| formula | space group | method | result |
|---|---|---|---|
| Ti4GaSn | C2/m | DFT-r2SCAN | elastic constant (C46) 4.5 GPa |
| Ag3BiS3 | R3c | DFT-r2SCAN | elastic constant (C11) 52.4 GPa; elastic constant (C12) 30.3 GPa; elastic constant (C13) 26.8 GPa; elastic constant (C33) 32.0 GPa; elastic constant (C44) 11.7 GPa; elastic constant (C14) 0.3 GPa |
| Sr2Zn4SnGe3 | P-4m2 | DFT-r2SCAN | elastic constant (C11) 99.4 GPa; elastic constant (C12) 48.4 GPa; elastic constant (C13) 35.1 GPa; elastic constant (C33) 125 GPa; elastic constant (C44) 29.6 GPa; elastic constant (C66) 35.8 GPa |
| CaMg9Pd3 | C2/m | DFT-r2SCAN | elastic constant (C44) 44.0 GPa; elastic constant (C55) 16.4 GPa; elastic constant (C66) 22.6 GPa; elastic constant (C15) 2.4 GPa; elastic constant (C25) -6.8 GPa; elastic constant (C35) 0.2 GPa |
| BaPdAl | P2_13 | DFT-r2SCAN | elastic constant (C11) 61.0 GPa; elastic constant (C12) 41.4 GPa; elastic constant (C44) 11.6 GPa |
| SrPdAgGe2 | I-4m2 | DFT-r2SCAN | elastic constant (C11) 135 GPa; elastic constant (C12) 36.3 GPa; elastic constant (C13) 65.3 GPa; elastic constant (C33) 124 GPa; elastic constant (C44) 40.3 GPa; elastic constant (C66) 25.5 GPa |
| Cr4Mn5Al | P4/mmm | DFT-r2SCAN | elastic constant (C11) 116 GPa; elastic constant (C12) 80.3 GPa; elastic constant (C13) 50.8 GPa; elastic constant (C33) 156 GPa; elastic constant (C44) 98.0 GPa; elastic constant (C66) 94.4 GPa |
| AgCu2PS4 | I-42m | DFT-r2SCAN | elastic constant (C11) 106 GPa; elastic constant (C12) 71.4 GPa; elastic constant (C13) 66.5 GPa; elastic constant (C33) 93.4 GPa; elastic constant (C44) 30.8 GPa; elastic constant (C66) 40.8 GPa |